Task: estimate the r2SCAN meta-GGA result for CeFe2SiC (Cmcm).
Answer: ΔE_hull 0.0 meV atom⁻¹, cohesion energy 5.50 eV atom⁻¹, DOS at the Fermi level 0.18 per eV per atom, unrenormalised electronic heat capacity coefficient 2.15 mJ/(mol K²) and mass density 6.81 g/cm³

Q: What does r2SCAN meta-GGA give for CaMg₂Cu₉ (P6₃/mmc)?
A: The ΔE_hull is 0.0 meV atom⁻¹, the cohesion energy is 3.50 eV atom⁻¹, the DOS at the Fermi level is 0.32 per eV per atom, the unrenormalised electronic heat capacity coefficient is 9.0 mJ/(mol K²) and the mass density is 6.38 g/cm³.

Task: estimate the r2SCAN+rVV10 result for ordered Ba₀.₅Sr₀.₅As₃ (Cm).
Answer: ΔE_hull 8 meV atom⁻¹, cohesion energy 3.58 eV atom⁻¹, DOS at the Fermi level 0.06 per eV per atom, unrenormalised electronic heat capacity coefficient 0.56 mJ/(mol K²) and mass density 5.33 g/cm³

Task: estimate the r2SCAN meta-GGA result for Cu₃AuAl₂ (I4₁/amd).
Answer: ΔE_hull 31 meV atom⁻¹, cohesion energy 3.96 eV atom⁻¹, DOS at the Fermi level 0.19 per eV per atom, unrenormalised electronic heat capacity coefficient 2.70 mJ/(mol K²), mass density 9.11 g/cm³ and spin-orbit-corrected formation energy per atom -0.254 eV atom⁻¹

Task: estimate the r2SCAN meta-GGA result for Sr₄Ag₃In (Pmm2).
Answer: ΔE_hull 27 meV atom⁻¹, cohesion energy 2.60 eV atom⁻¹, DOS at the Fermi level 0.69 per eV per atom, unrenormalised electronic heat capacity coefficient 13.04 mJ/(mol K²) and mass density 5.00 g/cm³

Q: What does r2SCAN meta-GGA give for CoCu₃Be₄ (P4/mmm)?
A: The ΔE_hull is 6 meV atom⁻¹, the cohesion energy is 4.10 eV atom⁻¹, the DOS at the Fermi level is 0.24 per eV per atom, the unrenormalised electronic heat capacity coefficient is 4.56 mJ/(mol K²) and the mass density is 6.39 g/cm³.

Q: What does r2SCAN meta-GGA give for divanadium trisulfide (V₂S₃) (P1̄)?
A: The ΔE_hull is 18 meV atom⁻¹, the cohesion energy is 4.86 eV atom⁻¹, the DOS at the Fermi level is 0.26 per eV per atom, the unrenormalised electronic heat capacity coefficient is 3.10 mJ/(mol K²) and the mass density is 3.82 g/cm³.
As measured, V2S3 (phase not stated) has a density of 4.72 g/cm³ (294 K).

Task: estimate the r2SCAN+rVV10 result for Bi₄As₃ (R3̄m).
Answer: ΔE_hull 112 meV atom⁻¹, cohesion energy 2.69 eV atom⁻¹, DOS at the Fermi level 0.48 per eV per atom, unrenormalised electronic heat capacity coefficient 7.91 mJ/(mol K²), mass density 9.10 g/cm³ and spin-orbit-corrected formation energy per atom 0.095 eV atom⁻¹

Q: What does r2SCAN meta-GGA give for Sc₂GaSb (Cmcm)?
A: The ΔE_hull is 41 meV atom⁻¹, the cohesion energy is 4.23 eV atom⁻¹, the DOS at the Fermi level is 0.38 per eV per atom, the unrenormalised electronic heat capacity coefficient is 3.64 mJ/(mol K²), the mass density is 5.12 g/cm³ and the spin-orbit-corrected formation energy per atom is -0.868 eV atom⁻¹.

Q: What does r2SCAN+rVV10 give for InTi₄Te₈ (R3̄m)?
A: The ΔE_hull is 44 meV atom⁻¹, the cohesion energy is 4.00 eV atom⁻¹, the DOS at the Fermi level is 0.45 per eV per atom, the unrenormalised electronic heat capacity coefficient is 13.8 mJ/(mol K²), the mass density is 5.71 g/cm³ and the spin-orbit-corrected formation energy per atom is -0.738 eV atom⁻¹.

Q: What does r2SCAN meta-GGA give for EuSe2O5 (P-1)?
A: The ΔE_hull is 27 meV atom⁻¹, the cohesion energy is 4.27 eV atom⁻¹, the DOS at the Fermi level is 0.69 per eV per atom, the unrenormalised electronic heat capacity coefficient is 13.12 mJ/(mol K²) and the mass density is 5.28 g/cm³.

Task: estimate the r2SCAN+rVV10 result for BaSrPd (C2/m).
Answer: ΔE_hull 36 meV atom⁻¹, cohesion energy 3.27 eV atom⁻¹, DOS at the Fermi level 0.39 per eV per atom, unrenormalised electronic heat capacity coefficient 2.73 mJ/(mol K²) and mass density 4.38 g/cm³